DFT results

formula & symmetry & case & functional & result \\
\hline
hexagonal niobium diselenide (0001) grown on cubic cobalt(100) & - & - & r²SCAN+rVV10 & shortest nearest-neighbor distance across the interface 2.36 Å \\
Cu$_4$CoGe$_2$S$_7$ & C2, #5 & - & r²SCAN & compression modulus 83 GPa \\
Ti$_8$GeSb$_2$ & C2/m, #12 & - & r²SCAN & compression modulus 118 GPa \\
YNbPt$_2$Sn$_2$ & Pmn2$_1$, #31 & - & r²SCAN & average Y Bader charge 1.73 e; average Nb Bader charge 1.45 e; average Pt Bader charge -1.76 e; average Sn Bader charge 0.17 e \\
Zr$_2$Ta$_3$Ru & P6$_3$/mmc, #194 & - & r²SCAN & plasma frequency 3.11 eV; RMS Fermi velocity 3.82 ×10⁵ m/s; product of resistivity and mean free path 20.7 ×10⁻¹⁶ Ω m²; lowest Drude plasma frequency 2.65 eV; largest principal value of ω$_p$ 3.32 eV; ρλ product along the best axis 19.0 ×10⁻¹⁶ Ω m² \\
CsCl-type HfCo & - & partner: MgO(001), face: (0 0 1) & a learned potential, on a structure that it relaxed and DFT didn't & work of adhesion W$_{ad}$ with MgO(001) from a machine-learning potential (structure relaxed with that potential, not DFT) 2.00 J m-2; wetting ratio with MgO(001) from a machine-learned potential (structure relaxed with that potential, not with DFT) 0.37 \\
TaSiC$_2$ & Pmm2, #25 & - & r²SCAN+rVV10 & ρ 8.387 g/cm3; ⟨d$_{NN}$⟩ 1.821 Å; lattice parameter along the a axis 2.586 Å; cell parameter along the b axis 2.887 Å; unit-cell edge length c 6.181 Å; mean distance between the tantalum site and the 4 closest atoms 2.451 Å \\
Ta$_2$VRe$_2$ & P4/mmm, #123 & (001)-oriented surface & r²SCAN & surface energy σ 3.51 J m-2 \\